Calculated properties

| Compound | Symmetry | Functional | Result |
|---|---|---|---|
| MoP2 | Cmc21 | HSE06 + SOC | 300 K thermoelectric power (TEP) without doping 3 uV/K; 600 K thermoelectric power (TEP) without doping 1 uV/K; 900 K thermoelectric power (TEP) without doping -2 uV/K |
| CO2 (carbon dioxide) | P42/mnm | r2SCAN+rVV10 | phonon free energy Fph(50 K) 115 meV atom⁻¹; phonon free energy Fph(100 K) 111 meV atom⁻¹; phonon free energy Fph(200 K) 95 meV atom⁻¹; phonon free energy Fph(298 K) 73 meV atom⁻¹; phonon free energy Fph(600 K) -28 meV atom⁻¹; phonon free energy Fph(1000 K) -209 meV atom⁻¹ |